Crystal & Symmetry & Method & Magnetization M [μB/atom] \\
\hline
Ni2CoAlS4 & Cm & DFT (r2SCAN) & 0.00 \\
MnPtBe4 & F-43m & DFT (r2SCAN) & 0.00 \\